Simulation summary

HSE06 hybrid DFT gives Cu₂MnSSe₃Sn (Cm) a unit cell volume of 372.3 Å³ and a number of formula units Z of 2.

DFT (PBEsol) predicts that GeN₄Si₂ (P2₁/m) has a unit cell volume of 155.0 Å³ and a number of formula units Z of 2.

DFT (PBEsol) predicts that Sr2LaAgF8 (I4/mmm) has a unit cell volume of 379.7 Å³, a number of atoms in the cell of 24 and a volume per atom of 15.82 Å³.

r2SCAN meta-GGA predicts that B2 AuLu has a unit cell volume of 43.09 Å³ and a number of atoms in the cell of 2.

DFT (PBE) gives CrPtTe2 (P-3m1) a unit cell volume (Z = 1) of 90.89 Å³.

r2SCAN meta-GGA predicts that MnCo5Ge3 (P63/mcm) has a unit cell volume of 213.3 Å³ and a number of formula units Z of 2.

PET-MAD-S 1.6+D3(BJ) (machine-learned potential) gives CdCl2 (P-4m2) a unit cell volume of 83.46 Å³ and a number of formula units Z of 1.

GFN1-xTB (tight binding) predicts that zinc blende GeSn has a unit cell volume of 226.1 Å³ and a number of atoms in the cell of 8.